Simulation summary

With SevenNet-0 (machine-learned potential), we obtain for Mo3Ru4Al (Cmmm) a conventional cell volume of 236.8 Å³ and a number of formula units Z of 2.
Calculations on K2Na2SiO4 (C2/m) with r²SCAN-L yield a conventional cell volume (Z = 2) of 245.0 Å³ and a volume per atom of 13.61 Å³.
With PET-OMAD-S (machine-learned potential), we obtain for TlGaBi2 (P4/mmm) a conventional cell volume (4 atoms) of 110.5 Å³ and a volume per atom of 27.64 Å³.
Calculations on HfAs2O6F2 (P-3) with r²SCAN+rVV10 yield a conventional cell volume of 166.2 Å³ and a number of atoms in the cell of 11.
With r²SCAN+rVV10, we obtain for RbScO2 (R-3m) a conventional cell volume (hexagonal axes, Z = 3) of 173.8 Å³.
With r²SCAN+rVV10, we obtain for NaZnInCl4 (P21/m) a conventional cell volume (14 atoms) of 360.8 Å³ and a volume per atom of 25.77 Å³.
With r2SCAN meta-GGA, we obtain for CsRbNa2SeS (C2) a conventional cell volume of 737.8 Å³ and a number of formula units Z of 4.
Calculations on HoYRu2B4 (Amm2) with r2SCAN meta-GGA yield a conventional cell volume of 230.4 Å³, a number of atoms in the cell of 16 and a volume per atom of 14.40 Å³.
With r²SCAN+rVV10, we obtain for Pb3SnTe4 (P4/mmm) a conventional cell volume (Z = 1) of 268.7 Å³.
Calculations on Cd5HgSe3Te3 (P3m1) with DFT-LDA yield a conventional cell volume of 359.4 Å³ and a number of atoms in the cell of 12.
Calculations on WO2F2 (tungsten dioxydifluoride) (Pmc21) with r²SCAN+rVV10 yield a conventional cell volume (10 atoms) of 192.1 Å³.
Calculations on CsH2As (Amm2) with r²SCAN+D3(BJ) yield a conventional cell volume (Z = 2) of 184.9 Å³.
With revPBE, we obtain for TlAgSe2 (P-31m) a conventional cell volume of 736.8 Å³, a number of formula units Z of 6 and a volume per atom of 30.70 Å³.
Calculations on Ti4C3N (R-3m) with DFT (PBEsol) yield a conventional cell volume (hexagonal axes) of 234.2 Å³ and a number of atoms in the cell of 24.
With HSE06 hybrid DFT, we obtain for Ni2Li (P-3m1) a conventional cell volume (3 atoms) of 34.54 Å³.
Calculations on Mg2Ir3Zn3 (Amm2) with PET-MAD-S 1.6 (machine-learned potential) yield a conventional cell volume (16 atoms) of 237.2 Å³.
Calculations on HfZrPtSe6 (P3m1) with rVV10 yield a conventional cell volume (Z = 1) of 222.3 Å³.
Calculations on Sr2CuO2Te (P4/mmm) with MACE-MPA-0 (machine-learned potential) yield a conventional cell volume of 119.4 Å³, a number of atoms in the cell of 6 and a volume per atom of 19.90 Å³.
With DFT (PBEsol), we obtain for CrScF5 (Immm) a conventional cell volume (14 atoms) of 199.5 Å³ and a volume per atom of 14.25 Å³.
Calculations on Cs3CaCu4(SO4)8 (P1) with r²SCAN+U yield a conventional cell volume (Z = 1) of 686.4 Å³ and a volume per atom of 14.30 Å³.
With PBE+D3(BJ), we obtain for Pt4S3Se3Te2 (P3m1) a conventional cell volume of 243.3 Å³ and a number of formula units Z of 1.
Calculations on Pb2ZrSnO6 (Cm) with DFT (PBE) yield a conventional cell volume of 294.6 Å³ and a number of atoms in the cell of 20.
Calculations on IrCuAl2 (Cmme) with DFT-LDA yield a conventional cell volume of 207.2 Å³, a number of atoms in the cell of 16 and a volume per atom of 12.95 Å³.
Calculations on ScAlN2 (R-3m) with DFT-LDA yield a conventional cell volume (hexagonal axes) of 113.6 Å³, a number of atoms in the cell of 12 and a volume per atom of 9.469 Å³.